DFT results

PBEsol on HSE06 bands gives electrons in MgO2 [Pa-3] (remark: At their thermal speed the carriers would travel less than 0.5 nm between collisions, so transport in bands, which the calculation assumes, doesn't hold) a highest phonon energy of 109 meV.
PBEsol+DMFT gives Cs2PdF6 [P-3m1] (at 10 GPa) a largest lasting moment of a d shell in the paramagnet of 0.106 μB and a largest instantaneous moment of a d shell of 1.024 μB.
r²SCAN predicts that the 119Sn Mössbauer spectrum of VPt6Sn [P4/mmm] has an isomer shift against CaSnO3 or SnO2 (Sn) of 1.41 mm/s, a quadrupole splitting (Sn) of -0.20 mm/s, a field gradient Vzz (Sn) of 2.36 ×10²¹ V/m² and a field gradient's asymmetry (Sn) of 0.00.
r²SCAN gives Mg5In6Bi [Immm] a reflectance (450 nm) of 84 %, a reflectance (550 nm) of 85 %, a reflectance (633 nm) of 85 % and a reflectance (650 nm) of 85 %.
r2SCAN+rVV10 predicts that C7H5ClN2O2 [P-1, #2] has a hole mass (at 23° from a) of 1.3 m_e and a hole mass (at 19° from b) of 2.1 m_e.
r²SCAN gives Cd3O2Cl2 [P21/c, #14] a quadrupole coupling size (Cl) of 10.1 MHz and a highest NQR line (Cl) of 5.22 MHz.
r2SCAN shifted to the HSE06 gap predicts that Nd3CoGaS7 [P63, #173] has a refractive index at long wavelengths of 2.51, an electronic permittivity of 6.29, a refractive index at 589 nm of 2.74, a birefringence at long wavelengths of 0.077, a birefringence at 589 nm of 0.329 and an onset of direct absorption at 1 per μm of 2.22 eV.
r2SCAN+rVV10 predicts that NaGaHfCl6 [P-31c, #163] has an energy above hull of 43 meV/atom, a cohesive energy of 3.95 eV/atom, a density of 3.29 g/cm³ and a formation energy with spin-orbit coupling of -1.867 eV/atom.
r²SCAN predicts that CrMnCoSi [F-43m, #216] has a states at the Fermi level of 0.31 per eV per atom.
r2SCAN+rVV10 shifted to the HSE06 gap gives C6H12MnN8O4 [P-1, #2] a refractive index at 589 nm (nearly perpendicular to the bc plane) of 1.69, a refractive index at 589 nm (at 24° from b) of 2.06 and a refractive index at 589 nm (at 51° from c) of 3.05.
r²SCAN gives LiCmF4 [I41/a, #88] a net moment of 0.00 μB per formula unit.
r2SCAN+rVV10 shifted to the HSE06 gap gives C10H14CuIS2 [C2/m] a refractive index at long wavelengths of 1.83, an electronic permittivity of 3.35, a refractive index at 589 nm of 1.88, a birefringence at long wavelengths of 0.158, a birefringence at 589 nm of 0.187 and a Abbe number of 21.
LDA+U predicts that Cu3VO3Te [R3m, #160] has a mean electronic relative permittivity of 5.656 and a long-wavelength refractive index (mean over directions) of 2.378.
r²SCAN predicts that Ba2Zn3Sb2O2 [I4/mmm, #139] has a bulk modulus of 60 GPa.
r2SCAN+U gives CoMnO4 [C2/c, #15] an elastic constant (C11) of 183 GPa, an elastic constant (C12) of 81.7 GPa, an elastic constant (C13) of 77.6 GPa, an elastic constant (C22) of 181 GPa, an elastic constant (C23) of 75.2 GPa and an elastic constant (C33) of 187 GPa.
r²SCAN gives Sr2RhAg [P21/m, #11] a unscreened plasma energy of free electrons of 2.13 eV, a least unscreened plasma energy over polarisations of 1.75 eV, a lowest plasmon of 5.72 eV, a plasmonic quality −ε1/ε2 at 633 nm of 0.08, a sunlight absorbed by an opaque piece of 47 % and a daylight through a 10 nm film of 33 %.
r2SCAN+rVV10 gives the CoPt(100) (P4/mmm)/ruthenium monosilicide (110) (P213) interface a shortest distance across of 2.38 Å and an interface dipole of -0.47 eV.
HSE predicts that MgFeO2 [I41/amd, #141] has a net magnetic moment of 1.00 μB/atom.
HSE gives a (11-20) film of MgIr2Zn6 (~7 Å slab cut parallel to {10-10} of the hexagonal parent structure, with In occupying the outermost Zn sites) a calculated band gap of 0.00 eV.
GGA-PBEsol gives V2O [P-3m1, #164] a lowest optical phonon at the zone centre (negative if imaginary) of 98.53 cm⁻¹.
r²SCAN predicts that YSc4Hf [Amm2] has a states at the Fermi level per eV per atom of its element (Y 4d) of 0.89, a states at the Fermi level per eV per atom of its element (Sc 3d) of 1.03 and a states at the Fermi level per eV per atom of its element (Hf 5d) of 1.21.
r2SCAN shifted to the HSE06 gap+SOC predicts that Pb(N3)Br [Pnma] has a refractive index at 589 nm (along a) of 2.35, a refractive index at 589 nm (along b) of 2.28 and a refractive index at 589 nm (along c) of 2.87.
r²SCAN gives Cu3Au4Al [I4/mmm, #139] a permittivity at 633 nm (ε1) of -12 and a permittivity at 633 nm (ε2) of 4.0.
r²SCAN predicts that LaCu2In2 [C2/m, #12] has an electrons per atom (filled shells, In 5s) of 1.2, a band centre from the Fermi level (filled shells, In 5s) of -5.81 eV, an electrons per atom (filled shells, In 5p) of 2.3 and a band centre from the Fermi level (filled shells, In 5p) of -2.56 eV.
GGA-PBEsol predicts that Ag2HgPbS2Te2 [Aem2, #39] has a formation energy of -0.06 eV/atom.
r²SCAN predicts that the O 1s core level of cubic zirconium oxide sulfide (reference: IrO2, in space group 136) has a binding energy from the valence band top of 528.91 eV, a binding energy shift of -1.09 eV, an initial state part of the shift of -2.15 eV and a screening part of the shift of 1.06 eV.
r²SCAN gives Sc2TiZnO [P4/mmm] an electrons per atom (filled shells, Sc 3d) of 2.0, a band centre from the Fermi level (filled shells, Sc 3d) of -1.97 eV, an electrons per atom (filled shells, Ti 3d) of 3.0, a band centre from the Fermi level (filled shells, Ti 3d) of -1.46 eV, an electrons per atom (filled shells, Zn 3d) of 9.9 and a band centre from the Fermi level (filled shells, Zn 3d) of -7.05 eV.
HSE gives the oxygen self-interstitial (O_i) in InGaO3 II a zero phonon line (electron capture at charge +1) of 2.21 eV and a relaxation energy (electron capture at charge +1) of 1.88 eV.
r²SCAN gives Ge3Si2 [R-3m, #166] (+3% (0001) biaxial strain) a lowest optical phonon at the zone centre (negative if imaginary) of 55.68 cm⁻¹.
HSE predicts that As on N's site next to Mn on Ga's site in wurtzite GaN [P63mc] has a binding energy (positive if they attract) (Fermi level at the valence band's top) of 0.73 eV, a binding energy (positive if they attract) (Fermi level at mid-gap) of 0.89 eV, a binding energy (positive if they attract) (Fermi level at the conduction band's bottom) of 0.01 eV and a binding energy (positive if they attract) (between neutral defects) of 0.89 eV.
r²SCAN gives ZnBeSe2 [P3m1, #156] a volume of 20.0 Å³/atom.
r²SCAN gives Sc2FePd [P4/mmm, #123] an interband ε2 (3 eV) of 10 and an interband ε2 (5 eV) of 9.2.